- TiSe3 in P21/m: HSE06+D3 unit-cell volume (Z = 2) 173.0 Å³
- MgZnSiO4 in Imma, #74: r²SCAN unit-cell volume (Z = 4) 266.0 Å³